Calculations on Ta2NbN3 (P63/mmc, no. 194) with PBEsol+DMFT yield a Sommerfeld parameter γ of 4.170 mJ/(mol K²).
Calculations on PdPt5AlIn (Immm, no. 71) with PBEsol+DMFT yield a Sommerfeld parameter γ of 14.360 mJ/(mol K²).
With PBEsol+DMFT, we obtain for Ti2WIn (P4/mmm, no. 123) a Sommerfeld parameter γ of 6.964 mJ/(mol K²).
With PBEsol+DMFT, we obtain for ZrTiSi (I4/mmm, no. 139) a Sommerfeld parameter γ of 8.259 mJ/(mol K²).
With PBEsol+DMFT, we obtain for Ru4CoNi5 (P2/m, no. 10) a Sommerfeld parameter γ of 102.8 mJ/(mol K²).
With PBEsol+DMFT, we obtain for Ba2Ni2Pd2Sb3 (I-4m2, no. 119) (fixed Ba2Pt2Pd2Sb3 cell) (remark: doubtful: differences from other cells or methods may come from unequal k-meshes, smearings or other settings) a Sommerfeld parameter γ of 44.694 mJ/(mol K²).
With PBEsol+DMFT, we obtain for PdPtGe (P63mc, no. 186) a Sommerfeld parameter γ of 2.352 mJ/(mol K²).
Calculations on CoPt7 (I4/mmm) with PBEsol+DMFT yield a Sommerfeld parameter γ of 99.68 mJ/(mol K²).
Calculations on Pd7Ni (Fm-3m, no. 225) with PBEsol+DMFT yield a Sommerfeld parameter γ of 39.880 mJ/(mol K²).
With PBEsol+DMFT, we obtain for SrRh2Zn2(1 0 0) (I4/mmm, no. 139) (slab thickness = 10.6 Å) a Sommerfeld parameter γ of 6.670 mJ/(mol K²).
Calculations on SbRuO3 (Pm-3m, no. 221) with PBEsol+DMFT yield a Sommerfeld parameter γ of 16.500 mJ/(mol K²).
Calculations on Nb2Se (P4/nmm, no. 129) with PBEsol+DMFT yield a Sommerfeld parameter γ of 4.692 mJ/(mol K²).
With PBEsol+DMFT, we obtain for a (111) slab of Ti6Al2C (film thickness ~14 Å, plane indexed on the ordered lattice, In replacing the outermost Al atoms) a Sommerfeld parameter γ of 36.207 mJ/(mol K²).
With PBEsol+DMFT, we obtain for TiPt2Se6 (P-3m1, no. 164) (at 8 GPa) a Sommerfeld parameter γ of 7.407 mJ/(mol K²).
Calculations on Sr2NiO3Cl (P4/nmm, no. 129) with PBEsol+DMFT yield a Sommerfeld parameter γ of 35.245 mJ/(mol K²).
Calculations on Nb2P3 (P-6m2, no. 187) with PBEsol+DMFT yield a Sommerfeld parameter γ of 10.185 mJ/(mol K²).